Calculated properties

formula	symmetry	system	functional	result
AlPdLa	P-6m2	-	DFT (PBEsol)	density of states within about 0.2 eV of the Fermi energy 0.879 states/eV per atom; mean Fermi velocity ⟨vF⟩ 4.108 10⁵ m/s
ScTeSe4	C2/m	-	r2SCAN+rVV10	main component Vzz of the EFG tensor at Sc 0.97 ×10²¹ V/m²; quadrupole asymmetry parameter for scandium 0.74; magnitude of the Sc quadrupole coupling constant 5.15 MHz; Sc NQR frequency ν_NQR (highest line) 1.04 MHz; main component Vzz of the EFG tensor at Te 4.89 ×10²¹ V/m²; quadrupole asymmetry parameter for tellurium 0.13
vendidaite (Al2(SO4)(OH)3Cl·6H2O)	-	(11-1) slab, O (out of OH2) termination above H, 2 H (out of OH2) and H	r2SCAN+rVV10	γ_surf 0.4 J/m^2
CoCd3Cl8	R-3m	-	r2SCAN+U+rVV10	E(VB) − E(VB−1) in the spin channel of the valence-band maximum 0.01 eV
AuIrSc4	P4/mmm	on the lattice of Ti4IrAu	DFT (PBEsol)	lowest optical-branch frequency at the BZ center (negative for an imaginary mode) 81.58 1/cm
rhombohedral Fe17Y2	R-3m	(10-11) slab	DFT (r2SCAN)	Ead (intact N2, r2SCAN) -1.21 eV
Sc4GeS3	I4/mmm	-	DFT (r2SCAN)	net magnetization 0.0 μB/atom
CuPt3Ba2Ge4	P-4m2	neutral Ge-on-Pt antisite defect (5-fold site), 30-atom cell	r2SCAN+SOC	density of states within about 0.4 eV of the Fermi energy 0.458 states/eV per atom